* GeSi2As4 (space group I-42m, tetragonal), at 300 K: DFT-r2SCAN lattice thermal conductivity 15 W/(m K), isotopically pure lattice thermal conductivity 15 W/(m K), lattice thermal conductivity in 100 nm grains 7.7 W/(m K), lattice thermal diffusivity 9.0 mm²/s, isochoric heat capacity 1.67 MJ/(m³ K), heat capacity weighted anharmonic linewidth percent of frequency 0.48
* Zn3Ga2Se6 (space group R3), at 600 K: DFT-r2SCAN lattice thermal conductivity (a) 2.7 W/(m K), lattice thermal conductivity (b) 2.7 W/(m K), lattice thermal conductivity (c) 3.2 W/(m K)
* Ba3Al2As4 (space group Pnma, orthorhombic), at 300 K: r2SCAN+rVV10 lattice thermal conductivity 1.2 W/(m K), isotopically pure lattice thermal conductivity 1.2 W/(m K), lattice thermal conductivity in 100 nm grains 0.85 W/(m K), lattice thermal diffusivity 0.89 mm²/s, isochoric heat capacity 1.35 MJ/(m³ K), heat capacity weighted anharmonic linewidth percent of frequency 1.8
* alpha-VO(TeO3) (space group P2_1/c, monoclinic), at 300 K: r2SCAN+U lattice thermal conductivity (a) 8.2 W/(m K), lattice thermal conductivity (b) 6.6 W/(m K), lattice thermal conductivity (c) 8.0 W/(m K)
* CsPO2S (space group P-1, triclinic), at 300 K: r2SCAN+rVV10 lattice thermal conductivity 0.45 W/(m K), isotopically pure lattice thermal conductivity 0.45 W/(m K), lattice thermal conductivity in 100 nm grains 0.41 W/(m K), lattice thermal diffusivity 0.33 mm²/s, isochoric heat capacity 1.37 MJ/(m³ K)
* AgCuGa2Te2Se2 (space group C2, monoclinic), at 300 K: r2SCAN+rVV10 lattice thermal conductivity (a) 2.2 W/(m K), lattice thermal conductivity (b) 1.9 W/(m K), lattice thermal conductivity (c) 2.3 W/(m K)
* NiCo2F6 (space group P4_2/mnm, tetragonal), at 300 K: r2SCAN+U lattice thermal conductivity (a) 9.0 W/(m K), lattice thermal conductivity (b) 9.0 W/(m K), lattice thermal conductivity (c) 14 W/(m K)
* ZnGaAlSe4 (space group I-4), at 300 K: DFT-r2SCAN lattice thermal conductivity 9.2 W/(m K), isotopically pure lattice thermal conductivity 9.5 W/(m K), lattice thermal conductivity in 100 nm grains 4.5 W/(m K), lattice thermal diffusivity 5.8 mm²/s, isochoric heat capacity 1.60 MJ/(m³ K), heat capacity weighted anharmonic linewidth percent of frequency 0.73